DFT results

Compound & Symmetry & Case & Method & Remark & Result \\
\hline
fcc Ir & Fm$\bar{3}$m, cubic & - & PBEsol + SOC & - & superconducting Tc (mu* = 0.10) 0.87 K; superconducting Tc (mu* = 0.16) 0.12 K \\
MnPd$_{3}$Pt$_{2}$ (0 1 0) & Cmmm, orthorhombic & outermost layer PdPt, subsurface MnPd & r²SCAN & - & vertical relaxation of surface palladium (negative towards the centre of the slab) 0.03 Å; vertical relaxation of surface platinum (negative towards the centre of the slab) -0.09 Å \\
La$_{3}$Te$_{4}$Br & Pnma, orthorhombic & - & r2SCAN+rVV10 & - & electric field gradient V$_{zz}$ at Br 8.04 ×10²¹ V/m²; EFG asymmetry (Br) 0.18; Br NQCC (absolute value) 60.0 MHz; highest nuclear quadrupole resonance frequency of bromine 30.2 MHz \\
Cr2PtPdNi2 & P4/mmm & - & PBEsol+DMFT & not the ground state & largest lasting magnetic moment of any d shell in the paramagnetic regime 1.692 μB; largest unscreened (instantaneous) d-shell local moment 2.689 μB; m*/m$_{band}$ 2.486 \\
Ti$_{6}$Ir$_{7}$Ga$_{16}$ & Fm$\bar{3}$m, cubic & - & r²SCAN & - & mean Ti Bader volume 11.8 Å^3; mean Ir Bader volume 22.1 Å^3; mean Ga Bader volume 13.8 Å^3 \\
ZrIrCuIn & F$\bar{4}$3m, cubic & - & r²SCAN & - & heat of formation -0.49 eV atom⁻¹ \\
SrAuZn2Sn & I4mm & - & PET-MAD-S 1.6 (machine-learned potential) & - & lowest optical phonon frequency at Γ (imaginary shown as negative) 48.57 cm^-1 \\
SrCaMg & P4/nmm, tetragonal & - & r²SCAN & - & optical reflectivity R at 450 nm 70 %; optical reflectivity R at 550 nm 80 %; optical reflectivity R at 633 nm 80 %; optical reflectivity R at 650 nm 79 % \\
hexagonal CrSi$_{2}$ & - & at 600 kelvin & r²SCAN & - & lattice thermal conductivity κ$_{L}$ in the a direction 12 W/(m K); b-axis lattice thermal conductivity 12 W/(m K); lattice thermal conductivity along [001] 17 W/(m K) \\
B2 ScIr (1 1 0) & - & - & RPA, on RPBE's structures & - & adsorption energy ΔE$_{ads}$ of H at the random-phase approximation (RPA) level -1.00 eV \\
PrOs2Si2 & I4/mmm & - & r²SCAN & - & average imaginary part of the interband relative permittivity (800–2500 nm) 21 \\
Y3NbO7 & C2221 & holes & r2SCAN + SOC & - & 600 K Seebeck coefficient when doped to 1e+18 carriers per cubic centimeter 700 μV/K; 600 K Seebeck coefficient when doped to 1e+19 carriers per cubic centimeter 502 μV/K; 600 K Seebeck coefficient when doped to 1e+20 carriers per cubic centimeter 308 μV/K; 600 K Seebeck coefficient when doped to 1e+21 carriers per cubic centimeter 141 μV/K \\